Computed values

Ti2NbAuC (P4/mmm) by DFT-r2SCAN → volume of the conventional unit cell (5 atoms) 74.60 Å³, volume per atom 14.92 Å³
TlLuSe2 (P63/mmc) by r2SCAN+rVV10 → volume of the conventional unit cell 218.8 Å³, number of formula units Z 2
Co3S4 (Fd-3m) by DFT-PBE → volume of the conventional unit cell (Z = 8) 802.3 Å³, volume per atom 14.33 Å³
Pd5Mn (Cmmm) by DFT-PBEsol → volume of the conventional unit cell 172.7 Å³, number of atoms in the cell 12